U$_2$PaO$_6$ (space group Immm, no. 71) | r2SCAN+U | conventional cell volume: 247.0 Å³ | number of formula units Z: 2
ZnPbSSe (space group R3m, no. 160) | PBEsol | unit-cell volume (hexagonal axes): 262.1 Å³ | number of formula units Z: 3
RuTc$_2$V$_2$Si (space group Cmmm, no. 65) | PBEsol | cell volume: 155.8 Å³ | number of formula units Z: 2 | volume per atom: 12.98 Å³
Al$_2$GaInN$_4$ (space group Pmm2, no. 25) | PET-MAD-S 1.6 (machine-learned potential) | unit cell volume: 94.44 Å³ | number of formula units Z: 1
fcc copper | vdW-DF2 | volume of the unit cell: 51.78 Å³ | number of atoms in the cell: 4
GaIn$_8$Ag$_3$ (space group Pm$\bar{3}$m, no. 221) | r2SCAN | cell volume (Z = 1): 291.6 Å³
Hf2TiCr3C2 (space group P3m1) | PBEsol | unit cell volume: 103.6 Å³ | number of formula units Z: 1 | volume per atom: 12.95 Å³
GaIn$_2$P$_2$As (space group Immm, no. 71) | PET-OMat-S (machine-learned potential) | volume of the conventional unit cell (12 atoms): 247.1 Å³ | volume per atom: 20.59 Å³
Al$_2$In$_2$NAs$_3$ (space group R3m, no. 160) | PBEsol | volume of the conventional unit cell (hexagonal axes): 528.2 Å³ | number of formula units Z: 3
Pb$_6$Ge$_5$Sn (space group P3m1, no. 156) | PBEsol | unit-cell volume (12 atoms): 319.5 Å³ | volume per atom: 26.63 Å³
C$_{16}$H$_{15}$N$_3$O$_2$S (space group P$\bar{1}$, no. 2) | r2SCAN+rVV10 | unit cell volume: 691.2 Å³ | number of atoms in the cell: 74
AgW (space group Cmmm, no. 65) | PBEsol | conventional cell volume: 64.58 Å³ | number of formula units Z: 2 | volume per atom: 16.15 Å³
Sn$_2$In$_2$Au (space group I4mm, no. 107) | PET-OMAD-S (machine-learned potential) | cell volume (Z = 2): 238.0 Å³
cubic BaSnO3 (space group Pm-3m) | r2SCAN | unit-cell volume (5 atoms): 70.51 Å³
Mo2TiC3 (space group I4/mmm) | r2SCAN | unit-cell volume: 123.5 Å³ | number of formula units Z: 2
AuPd$_2$Ba$_4$ (space group R$\bar{3}$m, no. 166) | PBEsol | unit-cell volume (hexagonal axes): 682.4 Å³ | number of formula units Z: 3 | volume per atom: 32.50 Å³
Cu$_{20}$Ge$_3$Si$_3$ (space group R3m, no. 160) | r2SCAN | unit cell volume (hexagonal axes): 1891 Å³ | number of formula units Z: 6
RuLiSrBaO$_6$ (space group F$\bar{4}$3m, no. 216) | MACE-MPA-0 (machine-learned potential) | unit cell volume (Z = 4): 522.2 Å³
AlCdSbTe (space group R3m, no. 160) | PBEsol | volume of the conventional unit cell (hexagonal axes, Z = 3): 376.7 Å³
CuAgF$_4$ (space group P2$_1$/c, no. 14) | r2SCAN+rVV10 | cell volume: 141.7 Å³ | number of formula units Z: 2
Au$_2$NbCd (space group P4/mmm, no. 123) | r2SCAN+rVV10 | unit cell volume: 71.12 Å³ | number of atoms in the cell: 4 | volume per atom: 17.78 Å³
SnCu$_2$Co (space group Pmmn, no. 59) | PET-OMat-S (machine-learned potential) | unit cell volume (Z = 2): 110.0 Å³
Ca$_2$BaS$_3$ (space group P$\bar{3}$m1, no. 164) | PBEsol | cell volume V (6 atoms): 152.5 Å³
rock-salt SiC (space group Fm-3m) | PET-OMat-S (machine-learned potential) | volume of the unit cell: 66.91 Å³ | number of formula units Z: 4